Simulation summary

Q: What does r2SCAN with HSE06 band edges give for a gallium vacancy (V_Ga) in defect chalcopyrite zinc gallium selenide (site multiplicity 2, Wyckoff letter b, coordinates 0, 0, 0.5) (remark: further charges may be stable)?
A: The (3+/2+) triple donor level above the valence band is 0.10 eV, the (3+/2+) triple donor level below the conduction band is 2.41 eV, the (2+/1+) double donor level above the valence band is 0.55 eV, the (2+/1+) double donor level below the conduction band is 1.97 eV, the (1+/1-) transition level above the valence band is 0.77 eV and the (1+/1-) transition level below the conduction band is 1.75 eV.

Q: What does r2SCAN+rVV10 with HSE06 band edges give for a selenium antisite on the sulfur site (Se_S) in Janus SSeSn?
A: The (1+/0) donor level above the valence band is 0.09 eV and the (1+/0) donor level below the conduction band is 1.53 eV.

Task: estimate the HSE06 result for Ge on Lu's site in Lu2Ge2O7 in P-1 (site 2i at 0.23 0.45 0.24).
Answer: (1+/1-) transition level above the valence band 3.03 eV and (1+/1-) transition level below the conduction band 2.27 eV

Q: What does HSE06 give for a nitrogen dopant on an oxygen site (N_O) in cubic barium tin oxide in Pm-3m?
A: The (1+/0) donor level above the valence band is 1.24 eV, the (1+/0) donor level below the conduction band is 1.27 eV, the (0/1-) acceptor level above the valence band is 2.22 eV and the (0/1-) acceptor level below the conduction band is 0.29 eV.

Task: estimate the HSE06 result for a lithium interstitial (Li_i) in rhombohedral antimony triiodide (remark: further charges may be stable).
Answer: (1+/0) donor level above the valence band 2.22 eV and (1+/0) donor level below the conduction band 0.39 eV

Q: What does r2SCAN+rVV10 with HSE06 band edges give for a magnesium vacancy (V_Mg) in CdMgTe2 in I-42d (remark: further charges may be stable)?
A: The (2+/0) transition level above the valence band is 0.37 eV, the (2+/0) transition level below the conduction band is 2.08 eV, the (1-/2-) double acceptor level above the valence band is 1.09 eV and the (1-/2-) double acceptor level below the conduction band is 1.36 eV.

Q: What does HSE06 give for a silicon dopant on a hafnium site complexed with a fluorine interstitial (Si_Hf–F_i) in monoclinic hafnia (remark: the host may rearrange around Si_Hf–F_i(0); Si_Hf–F_i can rearrange into a lower defect)?
A: The (0/1-) acceptor level above the valence band is 1.33 eV and the (0/1-) acceptor level below the conduction band is 4.36 eV.

Q: What does r2SCAN+rVV10 with HSE06 band edges give for interstitial H in Zn2TeSe in R3m?
A: The (1+/1-) transition level above the valence band is 0.83 eV and the (1+/1-) transition level below the conduction band is 0.72 eV.

Q: What does HSE06 give for an oxygen vacancy (V_O) in CaO3Sr2 in P-3m1 (2d site at (1/3, 2/3, 0.85)) (remark: further charges may be stable)?
A: The (2+/1+) double donor level above the valence band is 2.25 eV, the (2+/1+) double donor level below the conduction band is 2.62 eV, the (1+/0) donor level above the valence band is 3.85 eV and the (1+/0) donor level below the conduction band is 1.02 eV.

Q: What does HSE06 give for a boron dopant on a silicon site complexed with a hydrogen interstitial (B_Si–H_i) in sinoite (disilicon dinitride oxide)?
A: The (1+/0) donor level above the valence band is 0.14 eV and the (1+/0) donor level below the conduction band is 6.46 eV.

Task: estimate the r2SCAN with HSE06 band edges result for a sulfur dopant on a phosphorus site (S_P) in LaOPZn in P4/nmm.
Answer: (1+/0) donor level above the valence band 1.43 eV and (1+/0) donor level below the conduction band 0.01 eV

Task: estimate the HSE06 result for a chlorine dopant on an oxygen site (Cl_O) in tetragonal strontium molybdate.
Answer: (1+/0) donor level above the valence band 3.33 eV and (1+/0) donor level below the conduction band 1.91 eV

Task: estimate the HSE06 result for a nitrogen dopant on an oxygen site (N_O) in TlHCO2 (thallium(I) formate) in Pnna.
Answer: (1+/0) donor level above the valence band 1.15 eV, (1+/0) donor level below the conduction band 3.26 eV, (0/1-) acceptor level above the valence band 1.89 eV and (0/1-) acceptor level below the conduction band 2.52 eV

Q: What does HSE06 give for a nitrogen dopant on a tellurium site (N_Te) in CdCu2GeSe3Te in Cm?
A: The (0/1-) acceptor level above the valence band is 0.04 eV and the (0/1-) acceptor level below the conduction band is 0.76 eV.

Task: estimate the r2SCAN+rVV10 with HSE06 band edges result for interstitial indium (In_i) in InScTe3 in Cmc2_1 (remark: further charges may be stable).
Answer: (2+/1+) double donor level above the valence band 0.21 eV and (2+/1+) double donor level below the conduction band 0.95 eV

Q: What does HSE06 give for an oxygen vacancy (V_O) in tetragonal arsenic(V) oxide (site multiplicity 8, Wyckoff letter b, coordinates 0.16, 0.26, 0.77) (remark: further charges may be stable)?
A: The (2+/0) transition level above the valence band is 2.00 eV and the (2+/0) transition level below the conduction band is 1.68 eV.

Task: estimate the HSE06 result for interstitial In in LiInSe2 in Pna21.
Answer: (1+/1-) transition level above the valence band 2.47 eV and (1+/1-) transition level below the conduction band 0.18 eV

Q: What does r2SCAN with HSE06 band edges give for interstitial selenium (Se_i) in Hf2N2Se in P6_3/mmc (remark: further charges may be stable)?
A: The (2+/0) transition level above the valence band is 0.66 eV and the (2+/0) transition level below the conduction band is 0.81 eV.

Q: What does HSE06 give for a silicon antisite on the zirconium site (Si_Zr) in zircon-type ZrSiO4?
A: The (0/1-) acceptor level above the valence band is 4.99 eV, the (0/1-) acceptor level below the conduction band is 1.46 eV, the (1-/2-) double acceptor level above the valence band is 5.22 eV and the (1-/2-) double acceptor level below the conduction band is 1.22 eV.

Q: What does PBE0 give for O on N's site next to Zn on Al's site in wurtzite AlN in P63mc (remark: at or just beyond a band edge in HSE06)?
A: The (0/2-) transition level above the valence band is 6.00 eV and the (0/2-) transition level below the conduction band is 0.32 eV.

Task: estimate the r2SCAN with HSE06 band edges result for a niobium antisite on the copper site (Nb_Cu) in CuNb13O33 in C2/m (remark: further charges may be stable; By its imaginary polar vibration the perfect crystal would distort at 0 K, and these numbers are for the undistorted form).
Answer: (3+/2+) triple donor level above the valence band 1.47 eV and (3+/2+) triple donor level below the conduction band 0.51 eV

Task: estimate the r²SCAN result for a gallium dopant on a zirconium site (Ga_Zr) in monoclinic zirconium dioxide in P2_1/c.
Answer: (0/1-) acceptor level above the valence band 0.15 eV

Task: estimate the HSE06 result for La on Ca's site in SrCa(CO3)2 in Pmc21 (remark: further charges may be stable).
Answer: (1+/1-) transition level above the valence band 5.19 eV and (1+/1-) transition level below the conduction band 1.60 eV

Q: What does r2SCAN+rVV10 with HSE06 band edges give for Cd vacancy in CdInSbTe in R3m (remark: further charges may be stable)?
A: The (1-/2-) double acceptor level above the valence band is 0.42 eV and the (1-/2-) double acceptor level below the conduction band is 0.40 eV.